[PET-OMAD-S (machine-learned potential)] tetragonal OSe2W (#123): unit cell volume = 91.49 Å³, number of formula units Z = 1, volume per atom = 22.87 Å³
[GGA-PBEsol] layered hexagonal NSc: unit cell volume = 52.52 Å³, number of formula units Z = 2
[r2SCAN+rVV10] tetragonal Ru4Sn2TiZr (#123): unit cell volume = 126.6 Å³, number of atoms in the cell = 8, volume per atom = 15.83 Å³
[r2SCAN+rVV10] trigonal Ag6Ba5C32 (#162): unit cell volume (Z = 1) = 618.8 Å³, volume per atom = 14.39 Å³
[HSEsol] tetragonal BNbO4 (#82): unit cell volume (12 atoms) = 214.3 Å³
[mBEEF] TaP (P-6m2): unit cell volume = 30.79 Å³, number of formula units Z = 1, volume per atom = 15.40 Å³
[r²SCAN] tetragonal Ca2In2Y (#127): unit cell volume = 305.7 Å³, number of atoms in the cell = 10, volume per atom = 30.57 Å³
[GFN1-xTB (tight binding)] face-centered cubic Ru: unit cell volume (4 atoms) = 56.23 Å³
[PBE+D3(BJ)] monoclinic PtS4Ta (#10): unit cell volume (6 atoms) = 114.5 Å³
[r²SCAN] trigonal Al2Ba3CeO8 (#164): unit cell volume = 226.2 Å³, number of atoms in the cell = 14, volume per atom = 16.16 Å³
[MACE-MPA-0 (machine-learned potential)] tetragonal MnSiSm (#129): unit cell volume = 117.9 Å³, number of formula units Z = 2, volume per atom = 19.65 Å³
[HSE06] tetragonal GeIn2MgN4 (#121): unit cell volume = 216.2 Å³, number of formula units Z = 2, volume per atom = 13.51 Å³
[r²SCAN] monoclinic MoO2 (#14): unit cell volume (Z = 4) = 131.4 Å³, volume per atom = 10.95 Å³
[GGA-PBE] hexagonal Nb3Te4 (#176): unit cell volume (14 atoms) = 370.8 Å³
[r²SCAN] monoclinic CdNa4O8Pt3 (#12): unit cell volume (Z = 2) = 391.0 Å³
[PET-OMat-S (machine-learned potential)] Zr2Ir3Al2 (R-3m): unit cell volume (hexagonal axes) = 371.0 Å³, number of atoms in the cell = 21
[CHGNet 0.3.0 (machine-learned potential)] body-centered cubic Ni: unit cell volume = 21.61 Å³, number of atoms in the cell = 2, volume per atom = 10.81 Å³
[HSE06] cubic BaO6SnSrZr (#216): unit cell volume (40 atoms) = 561.2 Å³
[r2SCAN+D3(BJ)-ATM] monoclinic BiLaRb2Se4 (#10): unit cell volume (Z = 1) = 262.2 Å³
[GGA-PBE] orthorhombic IrRu (#59): unit cell volume (4 atoms) = 56.56 Å³, volume per atom = 14.14 Å³
[HSE06] monoclinic Co2Cs3F9 (#15): unit cell volume (56 atoms) = 1104 Å³, volume per atom = 19.71 Å³
[MACE-MPA-0+D3(BJ) (machine-learned potential)] tetragonal In2MgSe4 (#111): unit cell volume (Z = 1) = 197.0 Å³, volume per atom = 28.14 Å³
[r²SCAN] Mg6NiO8 (Fm-3m): unit cell volume (60 atoms) = 577.8 Å³, volume per atom = 9.630 Å³
[GFN1-xTB (tight binding)] Ge-IV: unit cell volume (16 atoms) = 361.1 Å³, volume per atom = 22.57 Å³
[r²SCAN] Sr2CrTaO6 (Fm-3m): unit cell volume = 490.4 Å³, number of atoms in the cell = 40
[r²SCAN] monoclinic AlGa3In2P6 (#8): unit cell volume (Z = 2) = 532.1 Å³
[EAM (force field)] rhombohedral AgCu3Pt (#160): unit cell volume (hexagonal axes) = 202.7 Å³, number of atoms in the cell = 15, volume per atom = 13.51 Å³
[BEEF-vdW] SiSe2 (C2221): unit cell volume (Z = 8) = 712.4 Å³
[HSE06] rhombohedral F3Mo (#167): unit cell volume (hexagonal axes) = 377.5 Å³, number of formula units Z = 6
[optB88-vdW] cubic AlMoRu2 (#225): unit cell volume = 231.0 Å³, number of formula units Z = 4, volume per atom = 14.44 Å³
[HISS] monoclinic BInSb6Y4 (#8): unit cell volume = 790.8 Å³, number of formula units Z = 2
[r2SCAN+D3] tetragonal CdP2Si (#122): unit cell volume = 334.9 Å³, number of atoms in the cell = 16